{"formula": "NbSi8W3", "sg": "C2/m", "xc": "DFT-PBEsol", "density [g/cm³]": 8.810, "mean distance to the nearest neighbour [Å]": 2.620, "lattice constant a [Å]": 9.103, "lattice constant b [Å]": 9.101, "lattice constant c [Å]": 4.562, "β of the conventional cell [°]": 119.9}
{"formula": "VO(PO4)", "sg": "P4/n", "xc": "r2SCAN+rVV10", "density [g/cm³]": 3.51, "energy above competing phases [meV/atom]": -82, "cohesive energy [eV/atom]": 5.72}
{"formula": "Cs2O11Ta4", "sg": "P3m1", "xc": "DFT-PBEsol", "density [g/cm³]": 7.70}
{"formula": "BaGeN2", "sg": "Cmce", "xc": "DFT (r2SCAN)", "density [g/cm³]": 5.96, "cohesive energy [eV/atom]": 4.56}
{"formula": "Ge4SeTe3", "sg": "R3m", "xc": "r2SCAN+rVV10", "density [g/cm³]": 5.92, "cohesive energy [eV/atom]": 3.37}
{"formula": "rubidium", "sg": "Fddd", "xc": "DFT (r2SCAN)", "density [g/cm³]": 1.46, "energy above competing phases [meV/atom]": 61, "cohesive energy [eV/atom]": 0.69, "states at Fermi level [per eV per atom]": 0.89, "experiment": "Rb (Im-3m): cohesive energy = 19.6 kcal/mol (heat of atomization); Rb (bc cubic, Im-3m): density = 1.53 g/cm³ (293 K)"}
{"formula": "Ir3K2Te6", "sg": "R-3", "xc": "r2SCAN+rVV10", "density [g/cm³]": 7.22, "cohesive energy [eV/atom]": 4.13, "states at Fermi level [per eV per atom]": 0.73}
{"formula": "CsVO3", "sg": "Pbcm", "xc": "DFT-PBE", "density [g/cm³]": 3.37, "energy above competing phases [meV/atom]": -41, "cohesive energy [eV/atom]": 5.48}